barium ruthenium antimonide BaRu2Sb2 in P4/nmm; DFT-PBE; unit cell volume 233.8 Å³; number of formula units Z 2; volume per atom 23.38 Å³
O3-NaScO2 in R-3m; DFT-r2SCAN; unit cell volume (hexagonal axes, 12 atoms) 139.7 Å³
ZnGa2S4 (zinc gallium sulfide) in Ama2; DFT-PBEsol; unit cell volume (28 atoms) 578.7 Å³
calcium indium gallium fluoride CaInGaF6 in P312; DFT-r2SCAN; unit cell volume 156.6 Å³; number of atoms in the cell 9
intermetallic NiCu2Sn3 in P63/mmc; DFT-r2SCAN; unit cell volume 215.5 Å³; number of formula units Z 2
Hf3N4 in I-43d; DFT-HSE06; unit cell volume 431.2 Å³; number of formula units Z 4
beta-sodium ferrite; DFT (LDA); unit cell volume 201.4 Å³; number of formula units Z 4
intermetallic Ba6CdAu in I4/mmm; DFT-r2SCAN; unit cell volume 792.5 Å³; number of formula units Z 2
In4Al4P4SbAs3 in Cm; DFT-PBE; unit cell volume 836.3 Å³; number of formula units Z 2; volume per atom 26.14 Å³
Ca4Mg2SbAsBi2 in Cm; DFT-r2SCAN; unit cell volume 584.0 Å³; number of formula units Z 2
GaIn3PAs3 in R3m; MS1; unit cell volume (hexagonal axes, 24 atoms) 640.2 Å³
Zr6P2O in C2/m; DFT-r2SCAN; unit cell volume (Z = 2) 319.9 Å³; volume per atom 17.77 Å³